DFT results

formula	space group	method	result	measured
tetragonal Sr2Ga3Al4Sn	P-4m2, no. 115	DFT (r2SCAN)	energy above the convex hull 63 meV/atom; cohesive energy Ec 3.33 eV atom⁻¹; DOS(EF) 0.22 per eV per atom; unenhanced Sommerfeld coefficient γ 5.1 mJ/(mol K²); calculated density 4.51 g/cm3; ΔEf with SOC -0.353 eV atom⁻¹	-
monoclinic ScPtAlSi	C2/m, no. 12	DFT (r2SCAN)	energy above the convex hull 71 meV/atom; cohesive energy Ec 5.49 eV atom⁻¹; DOS(EF) 0.27 per eV per atom; unenhanced Sommerfeld coefficient γ 2.52 mJ/(mol K²); calculated density 7.49 g/cm3; ΔEf with SOC -0.993 eV atom⁻¹	-
ZrAgAu6	C2/m	DFT (r2SCAN)	energy above the convex hull 30 meV/atom; cohesive energy Ec 3.92 eV atom⁻¹; DOS(EF) 0.38 per eV per atom; unenhanced Sommerfeld coefficient γ 7.12 mJ/(mol K²); calculated density 16.02 g/cm3; ΔEf with SOC -0.296 eV atom⁻¹	-
orthorhombic HfFeSi2	Pnma, no. 62	DFT (r2SCAN)	energy above the convex hull 45 meV/atom; cohesive energy Ec 5.63 eV atom⁻¹; DOS(EF) 0.19 per eV per atom; unenhanced Sommerfeld coefficient γ 1.80 mJ/(mol K²); calculated density 8.68 g/cm3; ΔEf with SOC -0.536 eV atom⁻¹	-
tetragonal LaCu2Al4Si	P4/nmm, no. 129	DFT (r2SCAN)	energy above the convex hull 0.0 meV/atom; cohesive energy Ec 4.32 eV atom⁻¹; DOS(EF) 0.21 per eV per atom; unenhanced Sommerfeld coefficient γ 3.92 mJ/(mol K²); calculated density 4.78 g/cm3	-
orthorhombic ScIr2Ga3	Cmcm, no. 63	DFT (r2SCAN)	energy above the convex hull 92 meV/atom; cohesive energy Ec 5.10 eV atom⁻¹; DOS(EF) 0.35 per eV per atom; unenhanced Sommerfeld coefficient γ 4.98 mJ/(mol K²); calculated density 10.68 g/cm3; ΔEf with SOC -0.621 eV atom⁻¹	-
tetragonal HfZr3Au2	P4mm, no. 99	DFT (r2SCAN)	energy above the convex hull 1 meV/atom; cohesive energy Ec 5.50 eV atom⁻¹; DOS(EF) 0.40 per eV per atom; unenhanced Sommerfeld coefficient γ 5.70 mJ/(mol K²); calculated density 11.18 g/cm3; ΔEf with SOC -0.476 eV atom⁻¹	-
cubic HfTaTc2	Fm-3m, no. 225	DFT (r2SCAN)	energy above the convex hull 6 meV/atom; cohesive energy Ec 7.27 eV atom⁻¹; DOS(EF) 0.78 per eV per atom; unenhanced Sommerfeld coefficient γ 7.36 mJ/(mol K²); calculated density 13.98 g/cm3; ΔEf with SOC -0.565 eV atom⁻¹	-
Mg2GaGe	Amm2	DFT (r2SCAN)	energy above the convex hull 72 meV/atom; cohesive energy Ec 2.73 eV atom⁻¹; DOS(EF) 0.16 per eV per atom; unenhanced Sommerfeld coefficient γ 1.52 mJ/(mol K²); calculated density 4.02 g/cm3	-
tetragonal V2Fe5	I4/mmm, no. 139	DFT (r2SCAN)	energy above the convex hull 51 meV/atom; cohesive energy Ec 4.74 eV atom⁻¹; DOS(EF) 0.59 per eV per atom; unenhanced Sommerfeld coefficient γ 9.80 mJ/(mol K²); calculated density 7.47 g/cm3	-
tetragonal Ti6CN2	P4_2/mnm, no. 136	DFT (r2SCAN)	energy above the convex hull 0.0 meV/atom; cohesive energy Ec 6.26 eV atom⁻¹; DOS(EF) 0.47 per eV per atom; unenhanced Sommerfeld coefficient γ 9.99 mJ/(mol K²); calculated density 4.82 g/cm3	-
YZrSb	P4/nmm	r²SCAN+rVV10	energy above the convex hull 0.0 meV/atom; cohesive energy Ec 5.35 eV atom⁻¹; DOS(EF) 0.69 per eV per atom; unenhanced Sommerfeld coefficient γ 4.89 mJ/(mol K²); calculated density 6.61 g/cm3; ΔEf with SOC -0.972 eV atom⁻¹	-
monoclinic La2Zn2Al	C2/m, no. 12	DFT (r2SCAN)	energy above the convex hull 28 meV/atom; cohesive energy Ec 3.28 eV atom⁻¹; DOS(EF) 0.59 per eV per atom; unenhanced Sommerfeld coefficient γ 7.00 mJ/(mol K²); calculated density 5.83 g/cm3	-
MgZr6Rh5	Immm	DFT (r2SCAN)	energy above the convex hull 84 meV/atom; cohesive energy Ec 5.90 eV atom⁻¹; DOS(EF) 0.65 per eV per atom; unenhanced Sommerfeld coefficient γ 18.2 mJ/(mol K²); calculated density 8.22 g/cm3	-
YMnIn5	P4/mmm	DFT (r2SCAN)	energy above the convex hull 0.0 meV/atom; cohesive energy Ec 3.09 eV atom⁻¹; DOS(EF) 0.39 per eV per atom; unenhanced Sommerfeld coefficient γ 6.44 mJ/(mol K²); calculated density 7.19 g/cm3	-
tetragonal MgTiAu4	P4/mmm, no. 123	DFT (r2SCAN)	energy above the convex hull 55 meV/atom; cohesive energy Ec 3.80 eV atom⁻¹; DOS(EF) 0.39 per eV per atom; unenhanced Sommerfeld coefficient γ 5.46 mJ/(mol K²); calculated density 13.84 g/cm3; ΔEf with SOC -0.476 eV atom⁻¹	-
Cr2C	P-3m1	DFT (r2SCAN)	energy above the convex hull 82 meV/atom; cohesive energy Ec 4.78 eV atom⁻¹; DOS(EF) 0.71 per eV per atom; unenhanced Sommerfeld coefficient γ 5.04 mJ/(mol K²); calculated density 6.35 g/cm3	-
orthorhombic FePd3	Imm2, no. 44	DFT (r2SCAN)	energy above the convex hull 57 meV/atom; cohesive energy Ec 4.34 eV atom⁻¹; DOS(EF) 0.51 per eV per atom; unenhanced Sommerfeld coefficient γ 4.80 mJ/(mol K²); calculated density 10.75 g/cm3	FePd3 (Pm-3m): Sommerfeld coefficient 32.68 mJ/(mol K²) (atomically ordered alloy)
tetragonal CaFeRuSi2	I-4m2, no. 119	DFT (r2SCAN)	energy above the convex hull 26 meV/atom; cohesive energy Ec 5.04 eV atom⁻¹; DOS(EF) 0.39 per eV per atom; unenhanced Sommerfeld coefficient γ 4.55 mJ/(mol K²); calculated density 5.17 g/cm3	-
Mg8CuZn4	I4/m	DFT (r2SCAN)	energy above the convex hull 90 meV/atom; cohesive energy Ec 1.83 eV atom⁻¹; DOS(EF) 0.33 per eV per atom; unenhanced Sommerfeld coefficient γ 10.0 mJ/(mol K²); calculated density 3.55 g/cm3	-
orthorhombic Sc2CuZn	Cmcm, no. 63	DFT (r2SCAN)	energy above the convex hull 3 meV/atom; cohesive energy Ec 3.69 eV atom⁻¹; DOS(EF) 0.50 per eV per atom; unenhanced Sommerfeld coefficient γ 4.72 mJ/(mol K²); calculated density 5.14 g/cm3	-
trigonal BaCa3Pd8	P3m1, no. 156	DFT (r2SCAN)	energy above the convex hull 54 meV/atom; cohesive energy Ec 4.07 eV atom⁻¹; DOS(EF) 0.26 per eV per atom; unenhanced Sommerfeld coefficient γ 7.4 mJ/(mol K²); calculated density 7.84 g/cm3	-
orthorhombic Y3RuZn2	Cmmm, no. 65	DFT (r2SCAN)	energy above the convex hull 0.0 meV/atom; cohesive energy Ec 4.00 eV atom⁻¹; DOS(EF) 0.61 per eV per atom; unenhanced Sommerfeld coefficient γ 8.64 mJ/(mol K²); calculated density 6.39 g/cm3	-
La4SbTe2Se	P2/m	r²SCAN+rVV10	energy above the convex hull 14 meV/atom; cohesive energy Ec 5.31 eV atom⁻¹; DOS(EF) 0.50 per eV per atom; unenhanced Sommerfeld coefficient γ 9.44 mJ/(mol K²); calculated density 6.44 g/cm3; ΔEf with SOC -1.878 eV atom⁻¹	-
trigonal HfTi4Se10	P-3m1, no. 164	r²SCAN+rVV10	energy above the convex hull 12 meV/atom; cohesive energy Ec 4.90 eV atom⁻¹; DOS(EF) 0.12 per eV per atom; unenhanced Sommerfeld coefficient γ 4.2 mJ/(mol K²); calculated density 5.66 g/cm3; ΔEf with SOC -1.341 eV atom⁻¹	-
cubic Ba2YbReO6	Fm-3m, no. 225	DFT (r2SCAN)	energy above the convex hull 0.0 meV/atom; cohesive energy Ec 5.92 eV atom⁻¹; DOS(EF) 0.52 per eV per atom; unenhanced Sommerfeld coefficient γ 12.2 mJ/(mol K²); calculated density 8.36 g/cm3	-
monoclinic NbV2Te6	C2/m, no. 12	r²SCAN+rVV10	energy above the convex hull 65 meV/atom; cohesive energy Ec 4.00 eV atom⁻¹; DOS(EF) 0.43 per eV per atom; unenhanced Sommerfeld coefficient γ 9.09 mJ/(mol K²); calculated density 6.79 g/cm3; ΔEf with SOC -0.480 eV atom⁻¹	-
orthorhombic La2PdCu	Amm2, no. 38	DFT (r2SCAN)	energy above the convex hull 16 meV/atom; cohesive energy Ec 4.45 eV atom⁻¹; DOS(EF) 0.98 per eV per atom; unenhanced Sommerfeld coefficient γ 9.24 mJ/(mol K²); calculated density 7.29 g/cm3	-
tetragonal La5Zn4In	P4/mmm, no. 123	DFT (r2SCAN)	energy above the convex hull 12 meV/atom; cohesive energy Ec 3.18 eV atom⁻¹; DOS(EF) 0.90 per eV per atom; unenhanced Sommerfeld coefficient γ 21.3 mJ/(mol K²); calculated density 6.51 g/cm3	-
tetragonal CoPd2Cu	P4/mmm, no. 123	DFT (r2SCAN)	energy above the convex hull 44 meV/atom; cohesive energy Ec 4.23 eV atom⁻¹; DOS(EF) 0.79 per eV per atom; unenhanced Sommerfeld coefficient γ 7.48 mJ/(mol K²); calculated density 10.54 g/cm3	-
cubic CrRuRhSi	F-43m, no. 216	DFT (r2SCAN)	energy above the convex hull 65 meV/atom; cohesive energy Ec 5.45 eV atom⁻¹; DOS(EF) 0.89 per eV per atom; unenhanced Sommerfeld coefficient γ 8.36 mJ/(mol K²); calculated density 9.10 g/cm3	-
cubic Zr3NbN	Pm-3m, no. 221	DFT (r2SCAN)	energy above the convex hull 78 meV/atom; cohesive energy Ec 6.41 eV atom⁻¹; DOS(EF) 0.57 per eV per atom; unenhanced Sommerfeld coefficient γ 6.75 mJ/(mol K²); calculated density 6.95 g/cm3	-